First-principles data

K3PuO4(OH)2·2H2O in P2_1/c was studied in r2SCAN, where its energy above hull equals 18 meV/atom, its cohesive energy equals 4.04 eV/atom, its density equals 3.79 g/cm³ and its formation energy with spin-orbit coupling equals -1.711 eV/atom.
LuSeO3F in P2_1/c was studied in r2SCAN, where its energy above hull equals 6 meV/atom, its cohesive energy equals 5.25 eV/atom and its density equals 6.85 g/cm³.
Within r2SCAN, Na5MoO4N in Cmcm is found to have an energy above hull of 0.0 meV/atom, a cohesive energy of 4.12 eV/atom and a density of 3.20 g/cm³.
Within r²SCAN+rVV10, Rb3OF in C2/c is found to have an energy above hull of 74 meV/atom, a cohesive energy of 3.01 eV/atom and a density of 3.40 g/cm³.
Within r²SCAN+rVV10, Pb3MgCl8 in R-3m is found to have an energy above hull of 92 meV/atom, a cohesive energy of 3.36 eV/atom, a density of 4.48 g/cm³ and a formation energy with spin-orbit coupling of -1.485 eV/atom.
Within r²SCAN+rVV10, UCs4Se4 in I-42m is found to have an energy above hull of 72 meV/atom, a cohesive energy of 3.62 eV/atom, a density of 4.58 g/cm³ and a formation energy with spin-orbit coupling of -1.409 eV/atom.
Pt2LiNa3O6 in C2/m was studied in r2SCAN, where its energy above hull equals 0.0 meV/atom, its cohesive energy equals 4.17 eV/atom, its density equals 7.28 g/cm³ and its formation energy with spin-orbit coupling equals -1.413 eV/atom.
Within r²SCAN+U, CrRb3F7 in P4/mbm is found to have an energy above hull of 2 meV/atom and a density of 3.87 g/cm³.
Within r²SCAN+rVV10, Cs2NaGdI6 in Fm-3m is found to have an energy above hull of 11 meV/atom, a cohesive energy of 3.24 eV/atom, a density of 4.47 g/cm³ and a formation energy with spin-orbit coupling of -1.656 eV/atom.
Within r2SCAN, CeCN2Br in P2_1/m is found to have an energy above hull of 0.0 meV/atom, a cohesive energy of 5.76 eV/atom and a density of 5.19 g/cm³.
Experiment gives RhSbS (P213) a density of 7.79 g/cm³ (pyrite type, 298 K, ordered, X-ray density). RhSbS in P2_13 was studied in r2SCAN, where its energy above hull equals 0.0 meV/atom, its cohesive energy equals 4.32 eV/atom, its density equals 7.63 g/cm³ and its formation energy with spin-orbit coupling equals -0.672 eV/atom.
C12H32N2O20P4Sn6 in P-1 was studied in r²SCAN+rVV10, where its energy above hull equals 78 meV/atom, its cohesive energy equals 4.46 eV/atom, its density equals 2.90 g/cm³ and its formation energy with spin-orbit coupling equals -0.922 eV/atom.
Within r²SCAN+rVV10, HgPF6I in P1 is found to have an energy above hull of 0.0 meV/atom, a cohesive energy of 3.49 eV/atom, a density of 5.15 g/cm³ and a formation energy with spin-orbit coupling of -2.253 eV/atom.
Within r2SCAN, Ca2ScOsO6 in P21/c is found to have an energy above hull of 0.0 meV/atom, a cohesive energy of 6.12 eV/atom, a density of 5.73 g/cm³ and a formation energy with spin-orbit coupling of -2.787 eV/atom.
Within r2SCAN, Sn2RuNiTa2 in I-42d is found to have an energy above hull of 0.0 meV/atom, a cohesive energy of 5.85 eV/atom, a density of 11.27 g/cm³ and a formation energy with spin-orbit coupling of -0.283 eV/atom.
As measured, CaSe (Fm-3m) has a cohesive energy of 185 kcal/mol and a density of 3.806 g/cm³. calcium selenide in R3m was studied in r²SCAN+rVV10, where its energy above hull equals 110 meV/atom, its cohesive energy equals 4.69 eV/atom and its density equals 3.79 g/cm³.
RbFrAs3 in Fmmm was studied in r²SCAN+rVV10, where its energy above hull equals 1 meV/atom, its density equals 4.69 g/cm³ and its formation energy with spin-orbit coupling equals -0.539 eV/atom.
Zn2K3Cl2F5 in I4/mmm was studied in r2SCAN, where its energy above hull equals 15 meV/atom, its cohesive energy equals 3.62 eV/atom and its density equals 3.42 g/cm³.
Within r²SCAN+U+rVV10, Mo2Cs3Br9 in P6_3/mmc is found to have an energy above hull of 0.0 meV/atom and a density of 4.63 g/cm³.
Within r²SCAN+rVV10, AlGaCdSe3S in P1 is found to have an energy above hull of 18 meV/atom, a cohesive energy of 3.63 eV/atom and a density of 4.58 g/cm³.
Ba4ZnIr2O10 in Cmc21 was studied in r2SCAN, where its energy above hull equals 20 meV/atom, its cohesive energy equals 5.11 eV/atom, its density equals 7.47 g/cm³ and its formation energy with spin-orbit coupling equals -2.051 eV/atom.
Within r²SCAN+rVV10, Tl2BaTe2 in R-3m is found to have an energy above hull of 19 meV/atom, a cohesive energy of 3.42 eV/atom, a density of 6.97 g/cm³ and a formation energy with spin-orbit coupling of -0.992 eV/atom.
TiMg14CaO16 in P4/mmm was studied in r²SCAN+U, where its energy above hull equals 67 meV/atom and its density equals 3.64 g/cm³.
Hg2Cs2GeI4 in I4/mmm was studied in r²SCAN+rVV10, where its energy above hull equals 43 meV/atom, its cohesive energy equals 2.33 eV/atom, its density equals 5.98 g/cm³ and its formation energy with spin-orbit coupling equals -0.869 eV/atom.
C12H12CuN2O6S in C2/c was studied in r²SCAN+rVV10, where its energy above hull equals 188 meV/atom, its cohesive energy equals 4.96 eV/atom and its density equals 1.91 g/cm³.
Within r2SCAN, Sc5LiS8 in F-43m is found to have an energy above hull of 46 meV/atom, a cohesive energy of 5.34 eV/atom and a density of 2.66 g/cm³.
Within r²SCAN+U, FeZnF5 in P2_1/c is found to have an energy above hull of 54 meV/atom and a density of 4.10 g/cm³.
Within r²SCAN+rVV10, C12H13N3O4 in Cc is found to have an energy above hull of 303 meV/atom, a cohesive energy of 4.84 eV/atom and a density of 1.48 g/cm³.
Zr2Lu2O7 in C2/m was studied in r2SCAN, where its energy above hull equals 133 meV/atom, its cohesive energy equals 7.31 eV/atom and its density equals 6.17 g/cm³.
Within r²SCAN+rVV10, C15H13N3O5SZn in P-1 is found to have an energy above hull of 208 meV/atom, a cohesive energy of 5.05 eV/atom and a density of 1.92 g/cm³.
Within r²SCAN+rVV10, C12H12Br2CuN2O3 in P-1 is found to have an energy above hull of 309 meV/atom, a cohesive energy of 4.74 eV/atom and a density of 2.35 g/cm³.
HfNpCe2N6 in P2_1/c was studied in r2SCAN, where its energy above hull equals 22 meV/atom, its cohesive energy equals 6.33 eV/atom, its density equals 9.43 g/cm³ and its formation energy with spin-orbit coupling equals -1.618 eV/atom.